According to DFT-HSE06, monoclinic Ba$_{2}$ZnPN [P2$_{1}$/m, #11] has a computed minimum direct band gap of 1.50 eV and a bandgap calculated with spin–orbit coupling (SOC) of 1.43 eV.

At the DFT-r2SCAN level, trigonal barium cadmium tantalum oxide Ba$_{3}$CdTa$_{2}$O$_{9}$ [P$\bar{3}$m1, #164] shows a C11 of 249 GPa, a C12 of 94.9 GPa, a C13 of 96.0 GPa, a C33 of 244 GPa, a C44 of 70.1 GPa and a C14 of -0.7 GPa.

According to DFT-r2SCAN, orthorhombic Hf-Ni-Ir-Pt compound HfNiIrPt [Pmmm, #47] has a spontaneous magnetization of 0.13 T and a spin polarisation at the Fermi level of -59 %.

At the DFT-r2SCAN level, tetragonal La-Zn-Ga compound La$_{2}$ZnGa [P4/mmm, #123] (remark: metallic, and in good metals electrons carry most of the heat) shows a K/G of 1.98, a P-wave velocity V$_{P}$ of 3.64 km s⁻¹, a v$_{t}$ of 2.00 km s⁻¹, an average sound velocity of 2.23 km s⁻¹, a Debye temperature θ$_{D}$ of 222 K and a glass limit of κ$_{lat}$ of 0.48 W/m·K.

At the DFT-r2SCAN level, Y$_{3}$Mo/amorphous HfO$_{2}$ (remark: a learned potential made the glass; this method failed a lab check: effective work function on HfO₂) shows an effective work function of 3.267 eV.

At the DFT-r2SCAN level, monoclinic CsSm(CO$_{3}$)$_{2}$ [C2/c, #15] shows a first-neighbor distance r(C–O) of 1.27 Å, a first-neighbor distance r(Sm–O) of 2.37 Å and a first-neighbor distance r(Cs–O) of 2.99 Å.

According to r2SCAN+rVV10 shifted to the HSE06 gap, cubic ordered Mg$_{0.25}$Cd$_{0.75}$S [P$\bar{4}$3m, #215] has a long-wavelength index of refraction of 2.20, an optical dielectric constant of 4.86, a refractive index n (λ = 589 nm) of 2.32, an optical absorption edge at 1 μm⁻¹ (direct transitions only) of 2.71 eV, a computed E$_{onset}$ − E$_{g}$ of 0.02 eV and an optical absorption edge at 10 μm⁻¹ (direct transitions only) of 3.82 eV.

According to r2SCAN with HSE06 band edges, a native Se interstitial (Se$_{i}$) in zinc blende BeSe has a FWHM at room temperature of the luminescence from electron capture by a centre of charge +1 of 0.33 eV.

According to r2SCAN+rVV10 shifted to the HSE06 gap, C16H11ClN2OS2 [P-1] has a n(589 nm) at 38° from the a axis of 1.70, a RI at 589 nm (29° from the c axis) of 1.92 and a n (λ = 589 nm, E at 41° to b) of 2.25.

According to DFT-r2SCAN, YNi4Zn [Cmmm] has a ΔE$_{f}$ of -0.35 eV/atom.

At the DFT-r2SCAN level, tetragonal La-Hf compound La$_{3}$Hf [I4/mmm, #139] shows a C$_{abs}$/V of a small sphere in water (400–700 nm) of 13 μm²/μm³ and a C$_{abs}$/V of a small sphere in water (700–1350 nm) of 3.0 μm²/μm³.

According to DFT-r2SCAN, a random alloy of Co2FeAl0.75Si0.25 [Fm-3m] has a cell volume per atom of 11.2 A^3/atom.